DFT results

Task: estimate the r2SCAN+rVV10 result for CoSi (100) [P213] grown on PbS (100) [Fm-3m].
Answer: minimum interfacial distance 2.30 Å

Q: What does r2SCAN+rVV10 give for the Au (110)–1L PdSe2 interface?
A: The rigid work of separation is 1.010 J m⁻², the interlayer distance is 2.083 Å, the work function Φ of the contact is 5.002 eV and the vacuum level with the sheet relative to that without it is -0.260 eV.

Q: What does r2SCAN give for NbWMoMn (F-43m, cubic)?
A: The average Bader volume of Nb is 13.5 Å³, the average Bader volume of W is 17.4 Å³, the average Bader volume of Mo is 16.0 Å³ and the average Bader volume of Mn is 12.9 Å³.

Task: estimate the r2SCAN result for CaMg2NiGe3 (C2/m).
Answer: mean atomic volume 18.8 Å3/atom

Q: What does r2SCAN give for SrFe2P4 (I4/mmm, tetragonal)?
A: The heat of formation is -0.58 eV/atom.

Task: estimate the r2SCAN result for a neutral silicon monovacancy in C49 HfSi2 (Cmcm, orthorhombic) (Wyckoff 4c, x = 0, y = 0.45, z = 0.25, silicon-rich).
Answer: defect formation energy (no ionic relaxation) 1.04 eV

Task: estimate the r2SCAN+rVV10 result for Si0.145C0.855:H glass (31 at.% H, density 1.977 g/cm³) (remark: a learned potential made the glass).
Answer: modulus of elasticity 118.426 GPa, average number of nearest neighbors per atom 3.402, average bond length 1.608 Å, formation energy 0.220 eV/atom and calculated pressure 2.865 GPa

Task: estimate the HSE06 result for Cd5Cu (Pmmm, orthorhombic).
Answer: D(E) averaged from about 0.2 eV below to about 0.2 eV above E_F 0.276 states/eV per atom

Q: What does r2SCAN give for MoGeAs (C2/m, monoclinic)?
A: The second-order elastic constant C46 is 12.8 GPa.

Q: What does r2SCAN+rVV10 shifted to the HSE06 gap give for Sr4SbSe2Cl (I4/mmm)?
A: The calculated E_onset − E_g is 0.07 eV, the direct absorption onset at α = 10 μm⁻¹ is 2.64 eV, the optical absorption coefficient for vertical transitions at a wavelength of 589 nm is 4.5 per μm and the maximum theoretical PV efficiency for a 0.5-micrometer-thick absorber (direct absorption only) is 25.9 %.

Task: estimate the SevenNet-l3i5 (machine-learned potential) result for BaTl2 (Imma).
Answer: minimum optical phonon frequency ω_min at the Γ point (imaginary modes negative) 11.65 cm-1

Task: estimate the Boltzmann equation in r2SCAN+rVV10 result for InIr3S6 (I41/amd, tetragonal) (temperature: 300).
Answer: mean phonon thermal conductivity κ_ph at 300 K calculated using r2SCAN with van der Waals corrections 18.6 W/mK, lattice thermal conductivity along the least conductive direction at 300 K (BTE, r2SCAN) 14.90 W/mK, κ_L anisotropy (max/min) at 300 K from the r²SCAN phonon BTE 1.37, average phonon broadening relative to mode frequency at 300 K from the BTE with the r2SCAN functional 0.40 % and proportion of κ_L due to wave-like phonon tunnelling at 300 K (Boltzmann equation, r2SCAN) 2.00 %

Q: What does r2SCAN give for Y5HfZn6 (Immm, orthorhombic)?
A: The magnetic moment at the Hf site is 0.11 μ_B.

Task: estimate the r2SCAN+rVV10 result for ordered Cs0.5Na1.5TlI3 (C2/m, monoclinic).
Answer: main component V_zz of the EFG tensor at Cs -5.63 ×10²¹ V/m², η of the EFG at Cs 0.47, size of the Cs NMR quadrupolar coupling C_Q 0.467 MHz, highest Cs NQR frequency 0.098 MHz, main component V_zz of the EFG tensor at Tl -3.34 ×10²¹ V/m² and η of the EFG at Tl 0.12

Task: estimate the HSE06 result for fluorine in an interstitial position in α-quartz SiO2 (P3221, trigonal) (remark: F_i can rearrange into a lower defect).
Answer: acceptor level (0/−1) above E_v 2.05 eV and acceptor level (0/−1) below E_c 5.74 eV

Q: What does r2SCAN give for GdNiGe2 (Cmcm, orthorhombic)?
A: The N(E_F) is 0.40 per eV per atom.